Simulation summary

## BeSn2N2 in P21
r2SCAN+rVV10 results
density: 6.13 g/cm³
energy above competing phases: 210 meV/atom
cohesive energy: 4.31 eV/atom

## triclinic LiYMo6Se8 in P1, triclinic
r²SCAN results
density: 6.49 g/cm³
energy above competing phases: 15 meV/atom
cohesive energy: 4.63 eV/atom